## IrAsTe (space group P2_1/c, monoclinic)
DFT (r2SCAN) results
conventional cell volume (Z = 4): 248.0 Å³

## In3AlGa2P3As3 (space group P31m, trigonal)
PET-OMat-S (machine-learned potential) results
conventional cell volume: 301.1 Å³
number of atoms in the cell: 12